Computed values

AgPdCl2F4 (space group P-1) was studied in r²SCAN, where its shear modulus equals 12.4 GPa, its Young's modulus equals 33.5 GPa, its Poisson ratio equals 0.35, its density equals 4.69 g/cm³, its hydrostatic bulk modulus equals 31.7 GPa and its universal anisotropy index equals 4.4. ordered Hf0.2Zr0.8N (space group R-3m) was studied in PBEsol, where its shear modulus equals 167 GPa and its Young's modulus equals 416 GPa. Ga3Sn4 (space group C2/m) was studied in r²SCAN, where its shear modulus equals 20.4 GPa, its Young's modulus equals 54.5 GPa, its Poisson ratio equals 0.34, its density equals 6.73 g/cm³, its hydrostatic bulk modulus equals 55.4 GPa and its universal anisotropy index equals 4.1. NbW4Ir5 (space group P4/mmm) was studied in r²SCAN, where its shear modulus equals 187 GPa, its Young's modulus equals 474 GPa, its Poisson ratio equals 0.27, its density equals 19.7 g/cm³, its hydrostatic bulk modulus equals 340 GPa and its universal anisotropy index equals 0.72.